First-principles data

Calculations on SrBaRhO4 (I4mm) with MACE-MPA-0 (machine-learned potential) yield a unit cell volume (14 atoms) of 211.7 Å³ and a volume per atom of 15.12 Å³. Calculations on CoGe2 (P42/mnm) with DFT-r2SCAN yield a cell volume of 99.12 Å³ and a number of atoms in the cell of 6. With PET-OMat-S (machine-learned potential), we obtain for Ir4MnRu (P2/m) a unit-cell volume (Z = 1) of 84.32 Å³ and a volume per atom of 14.05 Å³. Calculations on HgGa4As4Se (R3m) with DFT-HSE06 yield a unit-cell volume (hexagonal axes, 30 atoms) of 720.6 Å³. Calculations on Cu13Fe2Ge2S16 (P-43m) with DFT-r2SCAN yield a conventional cell volume (Z = 2) of 1156 Å³ and a volume per atom of 17.52 Å³. Calculations on BaSrZn3O5 (Amm2) with DFT-r2SCAN yield a cell volume (20 atoms) of 295.5 Å³ and a volume per atom of 14.77 Å³. With MACE-MPA-0 (machine-learned potential), we obtain for Ag2AuCaY2 (I4mm) a volume of the conventional unit cell (24 atoms) of 586.9 Å³ and a volume per atom of 24.45 Å³. With DFT (LDA), we obtain for Ga2N5Sc2Y (I4mm) a unit-cell volume (Z = 2) of 223.4 Å³ and a volume per atom of 11.17 Å³. With PET-MAD-S 1.6 (machine-learned potential), we obtain for ZnHg2SSe2 (Cmc21) a unit cell volume (24 atoms) of 622.1 Å³ and a volume per atom of 25.92 Å³. With DFT-r2SCAN, we obtain for AsN2Rb (I-42d) a unit cell volume of 247.5 Å³ and a number of atoms in the cell of 16. Calculations on MnIrCoPb (F-43m) with HSE12s yield a unit cell volume (Z = 4) of 261.3 Å³. With r²SCANh, we obtain for As32Be15GaSi16 (I-4) a unit cell volume (Z = 2) of 2428 Å³.